DFT results

compound & space group & theory & remark & result \\
\hline
Pd & - & LDA & - & volume of the conventional unit cell 56.63 Å³; number of atoms in the cell 4 \\
SnHgCuAuS4 & I-4 & PBEsol & - & cell volume V 354.8 Å³; number of atoms in the cell 16; volume per atom 22.18 Å³ \\
Ca2Pd3Ge & R-3m & r2SCAN+rVV10 & - & unit cell volume (hexagonal axes, 18 atoms) 331.7 Å³; volume per atom 18.43 Å³ \\
Zr3C & C2/m & PBEsol & - & cell volume (Z = 2) 149.1 Å³; volume per atom 18.64 Å³ \\
P4O4S6 & P-42_1c & r2SCAN+D4 & - & cell volume V (Z = 2) 570.1 Å³ \\
VO2 & I4/mmm & MACE-MPA-0 (machine-learned potential) & - & unit cell volume (24 atoms) 586.9 Å³ \\
Na6B2AsP3 & R3 & r2SCAN & - & volume of the unit cell (hexagonal axes, Z = 3) 826.4 Å³ \\
WTaSe3Te & P3m1 & optB86b-vdW & - & unit cell volume (Z = 1) 135.1 Å³ \\
CrPt2 & Immm & r2SCAN & not the ground state; doubtful & unit cell volume (Z = 2) 83.66 Å³; volume per atom 13.94 Å³ \\
AlBi2Se4Br & C2/m & r2SCAN+D4 & - & unit cell volume (16 atoms) 422.1 Å³; volume per atom 26.38 Å³ \\
AlCd & R-3m & PBEsol & - & unit cell volume (hexagonal axes) 113.0 Å³; number of formula units Z 3; volume per atom 18.83 Å³ \\
Sr4Al2Ge2BiAs & Pm & PBEsol & - & conventional cell volume (10 atoms) 303.9 Å³; volume per atom 30.39 Å³ \\
SrAlGe & P-6m2 & r2SCAN & - & volume of the conventional unit cell 76.35 Å³; number of atoms in the cell 3; volume per atom 25.45 Å³ \\
Sb2Se3 & Pnma & SevenNet-l3i5+D3(BJ) (machine-learned potential) & - & volume of the conventional unit cell (20 atoms) 528.2 Å³; volume per atom 26.41 Å³ \\
Nb2Pd3O8 & P-1 & r2SCAN & - & conventional cell volume 173.9 Å³; number of atoms in the cell 13 \\
AlGaPSb & Pm & r2SCAN & - & cell volume V 195.5 Å³; number of atoms in the cell 8 \\
Au6YLa5 & Immm & r2SCAN & - & cell volume (Z = 2) 626.9 Å³; volume per atom 26.12 Å³ \\
ReTi2 & I4/mmm & r2SCAN & - & volume of the unit cell 96.18 Å³; number of formula units Z 2 \\
Ag4AuGa3S8O32 & P-1 & r2SCAN & - & unit cell volume 612.5 Å³; number of atoms in the cell 48; volume per atom 12.76 Å³ \\
SnCdCu2Te4 & I-42m & PBEsol & - & unit cell volume 472.1 Å³; number of formula units Z 2 \\
SnSr23Si8O40 & P4 & r2SCAN & - & conventional cell volume (Z = 1) 1045 Å³ \\
cubanite (Fe2CuS3) & - & vdW-DF3-opt2 & - & unit cell volume 418.8 Å³; number of atoms in the cell 24 \\
Mg2Ge3O8 & P6_3mc & r2SCAN & - & unit cell volume (26 atoms) 266.8 Å³ \\
Ba2NCl & R-3m & vdW-DF2 & - & conventional cell volume (hexagonal axes) 354.3 Å³; number of atoms in the cell 12; volume per atom 29.52 Å³ \\